DFT results

r²SCAN predicts that rhombohedral AlIr2Sc4 (R-3m) has a second-order elastic constant C11 of 161 GPa, a second-order elastic constant C12 of 109 GPa, a second-order elastic constant C13 of 88.3 GPa, a second-order elastic constant C33 of 174 GPa, a second-order elastic constant C44 of 47.2 GPa and a second-order elastic constant C14 of 5.2 GPa.
r2SCAN+rVV10 gives TaNi2 (110) on a CuBr (110) substrate (remark: this method failed a lab check: work of separation) a separation work of 2.02 J m-2.
AM05 gives trigonal GaZnAu2Mg (P3m1) (remark: doubtful: it includes the strain energy of another functional's geometry) a ΔE_f of -0.34 eV atom⁻¹.
r2SCAN+rVV10 gives orthorhombic C8H10Li4O13 (C2221) a H–O nearest-neighbor distance of 0.99 Å, a H–C nearest-neighbor distance of 1.10 Å, a C–O nearest-neighbor distance of 1.26 Å and a Li–O nearest-neighbor distance of 1.91 Å.
r2SCAN+U gives tetragonal NiCu2O4 (I41/a) a largest magnetic moment from the spin density integrated over an atomic sphere of 1.70 μB.
r2SCAN+rVV10 with HSE06 band edges gives the H interstitial (H_i) in o'-phosphorus pentoxide (Pnma) a (−/+) defect level above the top of the valence band of 4.35 eV and a (−/+) defect level below the bottom of the conduction band of 3.08 eV.
r2SCAN shifted to the HSE06 gap predicts that Fr3OsO4 (I4/mmm) has a calculated absorption onset relative to the band gap of 0.14 eV, a threshold energy for direct absorption of 10 per micrometer of 4.26 eV, a direct-transition absorption coefficient α(589 nm) of 0.10 per μm and a theoretical maximum power conversion efficiency of a 0.5 μm thick solar cell from direct absorption of 11.8 %.
GGA-PBEsol predicts that tetragonal MoNbN (P4/nmm) (remark: doubtful) has a c-axis Drude plasma frequency of 2.614 eV.
r²SCAN predicts that monoclinic PtRb4O4 (C2/m) has a ΔE_f of -1.23 eV atom⁻¹.
r²SCAN predicts that Sc3Fe (Cmcm) has a second-order elastic constant C11 of 110 GPa, a second-order elastic constant C12 of 47.3 GPa, a second-order elastic constant C13 of 35.4 GPa, a second-order elastic constant C22 of 90.7 GPa, a second-order elastic constant C23 of 34.6 GPa and a second-order elastic constant C33 of 116 GPa.
r2SCAN+U predicts that triclinic V2HfMgO6 (P1) has an electron effective mass of 21.00 m0.
r2SCAN with HSE06 band edges gives a N-on-O substitution (N_O) in Rh2O3(II)-type gallium oxide (site 8d at 0.15 0.39 0.4) (remark: further charges may be stable) a (2+/3+) defect level above the top of the valence band of 1.23 eV, a (2+/3+) defect level below the bottom of the conduction band of 3.07 eV, a (+/2+) defect level above the top of the valence band of 1.37 eV, a (+/2+) defect level below the bottom of the conduction band of 2.93 eV, a (0/+) defect level above the top of the valence band of 1.63 eV and a (0/+) defect level below the bottom of the conduction band of 2.67 eV.